DFT results

Within HSE06, BaSeO4 (Pnma) is found to have a computed lowest direct bandgap of 6.20 eV and a bandgap calculated with spin–orbit coupling (SOC) of 6.16 eV. Within r²SCAN, Y11Pd4Zn9 (Cmmm) is found to have a maximum ρλ over the transport axes of 32.9 ×10⁻¹⁶ Ω m². Cd3ZnSe3Te (Cm) (1.5 GPa) was studied in PET-OMAD-S (machine-learned potential), where its min. optical phonon freq. at Γ (imag. as negative) equals 24.53 cm-1. Within r²SCAN, Nb4MoS8 (P6_3/mmc) is found to have an atomic volume of 18 Å³ per atom. Within r2SCAN+rVV10, RbSO2Br (Pmmn) is found to have an atomic volume of 23 Å³ per atom. Within PBEsol, a (001)-oriented V3W surface (Cmcm) (d_slab = 6.4 Å) is found to have an E_vac − E_F of 4.9 eV. Within r2SCAN shifted to the HSE06 gap, BaCaTa2O7 (Immm) is found to have a zero-frequency electronic refractive index of 2.02, an ε_∞ of 4.06, a n at 589 nm of 2.06, an optical anisotropy Δn in the long-wavelength limit of 0.048, a birefringence value (Δn) at λ = 589 nm of 0.050 and an Abbe number V_d of 32. Within r²SCAN, Sc5In4Al (P4/mmm) is found to have a ħω_p of 3.54 eV, an rms Fermi velocity ⟨v_F²⟩^(1/2) of 4.38 ×10⁵ m/s, a ρλ of 19.1 ×10⁻¹⁶ Ω m², a plasma frequency along the direction where it is lowest of 2.98 eV, a highest plasma frequency ω_p in any direction of 3.79 eV and an electrical resistivity times electron mean free path (ρ·λ) for transport along the best axis of 16.6 ×10⁻¹⁶ Ω m². Within r²SCAN, an isolated Sn impurity in Nb5Se4 (I4/m) (remark: it replaces Se; with a chemical potential of -1.76 eV for the replaced atom) is found to have a solution energy relative to the elemental solute of -0.09 eV. LiMoO2(AsO4) (Pna21) was studied in r²SCAN, where its computed lowest direct bandgap equals 2.91 eV. PtSSe on Mo0.25W0.75Te2 was studied in r2SCAN+rVV10, where its interfacial binding energy (E_b) equals 15.80 meV/Å², its vdW gap width equals 3.684 Å and its interface dipole (ID) equals 0.068 eV. Ni2GeSe3 (Imm2) was studied in HSE06, where its largest unsigned sphere-projected magnetic moment among nickel sites equals 0.91 μB. Within HSE06 with spin–orbit coupling, a Hg0.3125Mg0.6875S0.3125Se0.6875/HgZnSe (Hg fraction 0.375) heterostructure on InP(001) is found to have a conduction band offset of Hg0.375Zn0.625Se with respect to Hg0.3125Mg0.6875S0.3125Se0.6875 of -0.411 eV, a valence band offset of Hg0.3125Mg0.6875S0.3125Se0.6875 with respect to Hg0.375Zn0.625Se of -0.587 eV, a computed energy gap of Hg0.3125Mg0.6875S0.3125Se0.6875 of 2.093 eV and a computed energy gap of Hg0.375Zn0.625Se of 1.094 eV. cubic ThO2 was studied in SCAN, where its a-axis length equals 5.596 Å. When it is measured, a = 5.59 Å (cubic). Zr3NbIn2 (Cmmm) was studied in r²SCAN, where its bare Drude plasma energy equals 2.09 eV, its lowest principal unscreened plasma frequency equals 2.00 eV, its position of the lowest plasmon resonance equals 14.71 eV, its solar absorptance of an opaque sample equals 44 %, its luminous transmittance of a 10 nm thick film equals 18 % and its spectral width of the indefinite-permittivity range equals 0.00 eV. Bi3ScS6 (R-3) was studied in r2SCAN+rVV10, where its G equals 16.0 GPa, its E-modulus equals 43.9 GPa, its Poisson's ratio equals 0.37, its density equals 5.51 g/cm3, its hydrostatic bulk modulus equals 55.4 GPa and its universal anisotropy index A^U equals 1.1. Zr3Rh2Pd (P4/mmm) was studied in r²SCAN, where its ΔH_f equals -0.7 eV atom⁻¹. Within HSE06, Ga2Al2PAs3 (P3m1) (uniaxially strained by +2% along [0001], zero transverse strain) is found to have a computed energy band gap of 1.8 eV. InAsS (P2_1/m) was studied in PBEsol (remark: without LO-TO splitting), where its highest phonon wavenumber at q = 0 (without LO–TO splitting) equals 280 cm-1. Tl3Al7S12 (P2_1) was studied in r²SCAN, where its 6s-projected electron count per Tl site in the occupied bands equals 1.9, its normalized first moment of the occupied Tl 6s projected density of states about the VBM equals -3.77 eV, its 6p-projected electron count per Tl site in the occupied bands equals 0.8, its 3p-projected electron count per Al site in the occupied bands equals 1.6, its 3p-projected electron count per S site in the occupied bands equals 4.8 and its normalized first moment of the occupied S 3p projected density of states about the VBM equals -2.43 eV. Li2MnTi2S6 (C2/m) was studied in r²SCAN, where its V_zz(Li) equals 0.017 ×10²¹ V/m², its asymmetry parameter of the electric field gradient at Li equals 0.26, its magnitude of e²qQ/h at the Li site equals 0.017 MHz, its highest ν_NQR(Li) equals 0.009 MHz, its V_zz(Mn) equals 1.46 ×10²¹ V/m² and its asymmetry parameter of the electric field gradient at Mn equals 0.90. Ir5In7 (I4mm) was studied in r²SCAN, where its 5d-projected electron count per Ir site in the occupied bands equals 8.1, its mean energy of the filled iridium 5d states measured from the Fermi level equals -2.43 eV, its 5s-projected electron count per In site in the occupied bands equals 1.1, its mean energy of the filled indium 5s states measured from the Fermi level equals -5.77 eV, its 5p-projected electron count per In site in the occupied bands equals 1.9 and its mean energy of the filled indium 5p states measured from the Fermi level equals -3.46 eV. La2PtPdP2 (P-6m2) (+1% biaxial strain in the (0001) plane) was studied in PBEsol, where its DOS near E_F (about ±0.2 eV) equals 0.319 states/eV per atom, its ΔE vs. the undeformed cell equals 3.180 meV per atom and its average in-plane stress (tensile positive) equals 2.485 GPa. Within r²SCAN, Sc3Mg2Al (P-3m1) is found to have an avg. Bader charge (Sc) of 1.11 e and an avg. Bader charge (Al) of -3.11 e. PrSCl (P2_1/c) was studied in r2SCAN+rVV10 (remark: 4f levels left out), where its computed energy band gap equals 3.0 eV. Within r2SCAN+U, PbEuZr2O6 (Imm2) is found to have a mean local plus induced spin moment per Eu atom of 6.99 μB. Within r2SCAN+rVV10, SrPdBi (P6_3/mmc) is found to have a V_zz(Sr) of -0.83 ×10²¹ V/m², an asymmetry parameter of the electric field gradient at Sr of 0.00, a magnitude of e²qQ/h at the Sr site of 6.11 MHz, a highest ν_NQR(Sr) of 1.02 MHz, a V_zz(Pd) of 3.74 ×10²¹ V/m² and an asymmetry parameter of the electric field gradient at Pd of 0.00. Within r2SCAN+rVV10, Sr2CuAgSb2 (P-6m2) is found to have a hydrostatic pressure coefficient of the energy gap of -30.6 meV/GPa, a computed volumetric deformation potential of the energy gap of 1.48 eV, a computed volume deformation potential of the minimum direct band gap of -1.44 eV and a hydrostatic bulk modulus of 48.6 GPa. AgTeF6 (P-31c) was studied in r²SCAN, where its bare Drude plasma energy equals 2.09 eV, its lowest principal unscreened plasma frequency equals 1.88 eV, its position of the lowest plasmon resonance equals 1.10 eV, its onset of interband transitions equals 1.21 eV, its energy width of the transparent range above the plasmon equals 0.11 eV and its −ε′/ε″ (633 nm) equals 0.33. Cs3SrPu2Cl9 (P-3m1) was studied in r2SCAN+rVV10, where its absolute local spin moment on Pu including SOC equals 5.19 μB and its total m_s (with SOC) equals 11.68 μB per formula unit. Within r²SCAN, Ga5Al3Sb4As4 (Amm2) is found to have a longest Sb–neighbour distance in the first coordination sphere of 2.636 Å. Within HSE06, the Zr_Al-C_O complex in α-Al2O3 (R-3c) is found to have a net spin moment at charge +3 of 0 μB, a net spin moment at charge +2 of 1 μB, a net spin moment at charge +1 of 0 μB, a net spin moment at charge 0 of 1 μB and a net spin moment at charge -1 of 0 μB.